Ca$_6$S$_5$ (No. 12) / MACE-MPA-0+D3(BJ) (machine-learned potential) / volume of the unit cell (22 atoms) 532.3 Å³
Na2LiCa6N3S3 (C2/m) / PBEsol / volume of the unit cell 563.4 Å³ / number of formula units Z 2
Sn$_2$AlIn (No. 123) / SCAN / volume of the unit cell 98.60 Å³ / number of formula units Z 1 / volume per atom 24.65 Å³
cubic Zr2MoRh intermetallic (#225) / PET-OMAD-S (machine-learned potential) / volume of the unit cell 278.5 Å³ / number of formula units Z 4
K2Os2O9 (P-1) / r2SCAN / volume of the unit cell (Z = 2) 407.2 Å³
SnCaO$_3$ (No. 140) / r2SCAN / volume of the unit cell (20 atoms) 250.6 Å³
Cu$_4$La$_3$Ge$_4$ (No. 71) / r2SCAN / volume of the unit cell 445.1 Å³ / number of atoms in the cell 22
GaCu$_2$BSe$_4$ (No. 82) / HSE06 / volume of the unit cell (Z = 2) 312.2 Å³
Zr$_2$SiGeO$_8$ (No. 51) / HSE06 / volume of the unit cell 255.3 Å³ / number of atoms in the cell 24
Ca$_3$Sr$_2$BaSi$_2$Cl$_4$ (No. 5) / r2SCAN / volume of the unit cell 718.8 Å³ / number of formula units Z 2
GaTi$_4$N$_2$ (No. 63) / r2SCAN / volume of the unit cell 345.8 Å³ / number of formula units Z 4
Y4As3Se (Pm-3m) / r2SCAN / volume of the unit cell (8 atoms) 195.5 Å³ / volume per atom 24.44 Å³
Cu$_2$CoSc$_8$ (No. 12) / r2SCAN / volume of the unit cell (Z = 2) 439.8 Å³ / volume per atom 19.99 Å³
Cu$_2$AgLi$_3$P$_2$S$_8$ (No. 5) / PBEsol / volume of the unit cell 594.4 Å³ / number of atoms in the cell 32
Ti$_2$Al$_2$BaO$_8$ (No. 147) / HSE06 / volume of the unit cell (13 atoms) 212.7 Å³
Cd$_4$PdSr (No. 187) / vdW-DF-cx / volume of the unit cell 137.6 Å³ / number of atoms in the cell 6
Ta$_3$ZrSi$_2$Ge$_2$Te$_4$ (No. 42) / r2SCAN+D3(BJ) / volume of the unit cell (Z = 4) 1040 Å³
bcc Ti / WC / volume of the unit cell (2 atoms) 33.00 Å³
Ag$_2$CsI$_3$ (No. 71) / r2SCAN+D3(BJ)-ATM+SOC / volume of the unit cell (12 atoms) 457.0 Å³ / volume per atom 38.08 Å³
GaLiI$_4$ (No. 14) / r2SCAN+rVV10 / volume of the unit cell 861.6 Å³ / number of formula units Z 4 / volume per atom 35.90 Å³
Ga$_2$Ca$_5$N$_4$ (No. 64) / PET-OMat-S (machine-learned potential) / volume of the unit cell 784.3 Å³ / number of formula units Z 4
Au$_2$CaSiSTe$_3$ (No. 8) / r2SCAN / volume of the unit cell 458.0 Å³ / number of formula units Z 2
rhombohedral BiBaO$_3$ / vdW-DF2 / volume of the unit cell (hexagonal axes) 542.3 Å³ / number of atoms in the cell 30
Sn$_2$TiO$_6$ (No. 136) / HSE06 / volume of the unit cell 206.1 Å³ / number of formula units Z 2
Ge$_3$N$_4$ (No. 65) / r2SCAN / volume of the unit cell 144.5 Å³ / number of atoms in the cell 14
La$_4$AsP$_2$Se (No. 10) / r2SCAN / volume of the unit cell 227.9 Å³ / number of formula units Z 1 / volume per atom 28.48 Å³
Nb$_8$In$_7$AgF$_{48}$ (No. 148) / r2SCAN / volume of the unit cell (hexagonal axes) 3602 Å³ / number of atoms in the cell 192
Pd$_2$O$_3$ (No. 12) / r2SCAN / volume of the unit cell 226.6 Å³ / number of atoms in the cell 20 / volume per atom 11.33 Å³
antiperovskite Co$_3$MgC (No. 221) / PBE / volume of the unit cell 53.64 Å³ / number of atoms in the cell 5
Mg$_2$CaTe$_3$ (No. 164) / r2SCAN / volume of the unit cell (Z = 1) 169.7 Å³
InZnPtTi (No. 216) / BEEF-vdW / volume of the unit cell 274.8 Å³ / number of atoms in the cell 16 / volume per atom 17.18 Å³
Ag$_3$Ni$_2$Rh (No. 123) / TM / volume of the unit cell 84.73 Å³ / number of formula units Z 1